Calculated properties

r²SCAN predicts that orthorhombic AgLa2Si (Amm2) has an average Bader charge of La of 1.33 e, an average Bader charge of Ag of -1.16 e and an average Bader charge of Si of -1.49 e.

r2SCAN+rVV10 predicts that trigonal Nb3SeBr4Cl3 (P3m1) has an average Bader charge of Nb of 1.56 e, an average Bader charge of Se of -0.66 e, an average Bader charge of Br of -0.56 e and an average Bader charge of Cl of -0.58 e.

r²SCAN predicts that orthorhombic TaSc5 (Amm2) has an average Bader charge of Ta of -2.79 e.

r²SCAN gives orthorhombic Ti2Am2O7 (Cmc2_1) an average Bader charge of Am of 2.13 e, an average Bader charge of Ti of 2.30 e and an average Bader charge of O of -1.27 e.

r2SCAN+U predicts that monoclinic VGa2FeO6 (C2/c) has an average Bader charge of Fe of 1.50 e, an average Bader charge of Ga of 1.94 e, an average Bader charge of V of 2.25 e and an average Bader charge of O of -1.27 e.

r2SCAN+rVV10 gives rhombohedral GaRhCaBa (R3m) an average Bader charge of Ba of 0.91 e, an average Bader charge of Ca of 0.98 e, an average Bader charge of Rh of -1.58 e and an average Bader charge of Ga of -0.30 e.

r²SCAN gives LaY2Cu2Ga2 (R-3m) an average Bader charge of La of 1.50 e, an average Bader charge of Y of 1.38 e, an average Bader charge of Cu of -0.84 e and an average Bader charge of Ga of -1.29 e.

r2SCAN+rVV10 predicts that Na2Ir(OH)6 (P-1) has an average Bader charge of Na of 0.88 e, an average Bader charge of Ir of 1.81 e, an average Bader charge of O of -1.16 e and an average Bader charge of H of 0.57 e.

r²SCAN predicts that orthorhombic Al5Cu3Sr (Cmcm) has an average Bader charge of Sr of 1.39 e, an average Bader charge of Cu of -2.21 e and an average Bader charge of Al of 1.05 e.

r2SCAN+U gives RbFeMo2O8 (P-3) an average Bader charge of Rb of 0.90 e, an average Bader charge of Fe of 2.06 e, an average Bader charge of Mo of 2.77 e and an average Bader charge of O of -1.06 e.

r2SCAN+U gives Na4LiCoF8 (Cmmm) an average Bader charge of Na of 0.90 e, an average Bader charge of Li of 0.92 e, an average Bader charge of Co of 1.97 e and an average Bader charge of F of -0.81 e.

r2SCAN+rVV10 gives orthorhombic ordered LaSe0.5S0.5 (Pmmn) an average Bader charge of La of 1.55 e, an average Bader charge of Se of -1.51 e and an average Bader charge of S of -1.60 e.